First-principles data

Compound  Space group  Theory  Result
K2MnFeC6N6  Fm-3m  mBEEF  max. atomic spin moment ms 4.531 μ_B
Ba4Pt3Ag  Pmm2  r²SCAN  bulk modulus B 40 GPa
NbNi15Sb4  P4/mmm  the RPA on the bulk modulus (on r2SCAN's orbitals)  random phase approximation (RPA) bulk modulus B 178 GPa
RbBiCuCl6  C2  r2SCAN+U+rVV10  magnetization M 0.1 μB per atom